With PBEsol, we obtain for Rb3Tl2InO6 (space group C2/m, monoclinic) a conventional cell volume of 388.6 Å³ and a number of formula units Z of 2.
Calculations on Dy2RuCd2 (space group I4/mmm, tetragonal) with r²SCAN yield a conventional cell volume (Z = 2) of 224.0 Å³ and a volume per atom of 22.40 Å³.
Calculations on CsAuF4 (space group P4/mmm, tetragonal) with SevenNet-0 (machine-learned potential) yield a unit cell volume (6 atoms) of 127.8 Å³.
Calculations on MgCdO2 (space group R-3m, rhombohedral) with PBEsol+D3(BJ) yield a cell volume V (hexagonal axes) of 130.9 Å³ and a number of formula units Z of 3.
Calculations on CaSn2Te3 (space group Immm, orthorhombic) with r²SCAN yield a cell volume V of 392.4 Å³ and a number of formula units Z of 2.
With HSE06, we obtain for Mg3HgZn3S7 (space group R3m) a volume of the unit cell (hexagonal axes) of 920.1 Å³ and a number of formula units Z of 3.
With r²SCAN, we obtain for AlN (space group F-43m, cubic) a unit cell volume of 83.30 Å³, a number of atoms in the cell of 8 and a volume per atom of 10.41 Å³.
Calculations on Sc4Pd2Ag (space group R-3m) with r²SCAN yield a volume of the conventional unit cell (hexagonal axes) of 424.7 Å³ and a number of formula units Z of 3.
With PBEsol, we obtain for wurtzite ZnSe a unit cell volume (4 atoms) of 89.29 Å³ and a volume per atom of 22.32 Å³.
Calculations on MnAl2Ge (space group P63/mmc, hexagonal) with MACE-MPA-0 (machine-learned potential) yield a volume of the unit cell of 114.8 Å³ and a number of atoms in the cell of 8.
Calculations on MgZnO2 (space group P3m1, trigonal) with MACE-MPA-0 (machine-learned potential) yield a unit cell volume of 98.19 Å³, a number of formula units Z of 2 and a volume per atom of 12.27 Å³.
Calculations on SrCaAu2P2 (space group Imm2, orthorhombic) with LDA yield a conventional cell volume of 500.2 Å³, a number of atoms in the cell of 24 and a volume per atom of 20.84 Å³.
With GFN1-xTB (tight binding), we obtain for SnGe (space group I-4m2, tetragonal) a cell volume (4 atoms) of 80.00 Å³.
Calculations on Ti2Pt2GeSi (space group P-4m2) with PBEsol yield a conventional cell volume (6 atoms) of 101.5 Å³ and a volume per atom of 16.91 Å³.
Calculations on Pb3GeS4 (space group Pm, monoclinic) with r²SCAN yield a unit cell volume (8 atoms) of 205.0 Å³.
Calculations on YbNiH (space group Cmcm) with PBE yield a volume of the unit cell (Z = 4) of 169.9 Å³.